Simulation summary

| Compound | Symmetry | Theory | Result |
|---|---|---|---|
| CrMnCoGe | F-43m | r2SCAN meta-GGA | formation energy from the elements -0.19 eV atom⁻¹ |
| Mg3Al2 | Cmmm | r2SCAN meta-GGA | mean atoms-in-molecules (AIM) charge on Mg 1.04 e; mean atoms-in-molecules (AIM) charge on Al -1.56 e |
| YMnRhGe2 | I-4m2 | r2SCAN meta-GGA | Ge 4s PDOS per atom integrated over occupied states 1.3; DOS-weighted average of E − E_F over occupied Ge 4s states -9.52 eV; Ge 4p PDOS per atom integrated over occupied states 3.1; DOS-weighted average of E − E_F over occupied Ge 4p states -3.57 eV |
| wurtzite InSb | - | r2SCAN+rVV10 | a-axis thermal pressure coefficient at 300 K 0.66 MPa/K; ∂P_b/∂T at constant strain at 300 K 0.66 MPa/K; thermal pressure slope ∂P_th/∂T along c at 300 K 0.72 MPa/K |